First-principles data

With r²SCAN, we obtain for BaSbAsO6 (space group P312) a bulk modulus of 107 GPa.
Calculations on Ti2Ir2Co2ZnGa (space group #115) with PBEsol+DMFT yield a largest lasting moment of a d shell in the paramagnet of 0.471 μB, a largest instantaneous moment of a d shell of 1.562 μB and a mass enhancement of the quasiparticles of 1.682.
Calculations on LaAlGe2 (space group #63) with r²SCAN yield a volume of 23 Å³/atom.
Calculations on monoclinic Pd5B2(100) on top of trigonal Ge2Sb2Te5(0001) with r2SCAN+rVV10 (remark: this method failed a lab check: work of separation) yield a work of separation of 1.50 J/m².
With r²SCAN, we obtain for ZnAlAsSe (space group R3m) a powder d of 22.2 pm/V, a largest d with pump and harmonic polarised alike of 30.8 pm/V and a Miller ratio of 0.089 pm/V.
With r²SCAN, we obtain for Ca2Pd5P2 (space group #123) a states at the Fermi level per eV per atom of its element (Ca 3d) of 0.13, a states at the Fermi level per eV per atom of its element (Pd 4d) of 0.18 and a states at the Fermi level per eV per atom of its element (P 3p) of 0.27.
Experimentally, Ta3Au (A15, Pm-3n) has a band gap of 0 eV (a metal, no gap). Calculations on Ta3Au (space group #123) with r²SCAN yield a calculated band gap with spin-orbit coupling of 0.00 eV.
With r²SCAN, we obtain for a (001)-oriented surface of Ba2MgSi2O7 (space group #15) (Ba-terminated, with O beneath) an outer atoms move out from slab middle (Ba) of -0.13 Å.